## HfRhIrAl (I-4m2)
DFT (r2SCAN) results
η_Q(Hf): 0.00
η_Q(Rh): 0.00

## Li2CoFeO4 (C2/c)
r²SCAN+U results
η_Q(Co): 0.16
η_Q(Fe): 0.98

## Ba2Sr2In (I4/mmm)
DFT (r2SCAN) results
η_Q(Ba): 0.00
η_Q(Sr): 0.00
η_Q(In): 0.00

## Ag2BeSnSe4 (I-42m)
r²SCAN+rVV10 results
η_Q(Se): 0.61

## HfFePt2 (P4/mmm)
DFT (r2SCAN) results
η_Q(Hf): 0.00
Fe-site V_zz: 6.16 ×10²¹ V/m²
η_Q(Fe): 0.00

## Ag2AuAl (I4/mmm)
DFT (r2SCAN) results
η_Q(Ag): 0.00
Al-site V_zz: 0.51 ×10²¹ V/m²
η_Q(Al): 0.00
Al NQCC (absolute value): 1.82 MHz
highest ν_NQR(Al): 0.546 MHz

## HfPdPt (I4mm)
DFT (r2SCAN) results
η_Q(Hf): 0.00
Pd-site V_zz: -9.24 ×10²¹ V/m²
η_Q(Pd): 0.00